According to the RPA on formation and cohesion (on r2SCAN's orbitals), Sb2AsS2 (space group C2/m) has a cohesive energy in the random-phase approximation of 2.97 eV/atom and a compound formation energy from RPA total energies of -0.221 eV/atom.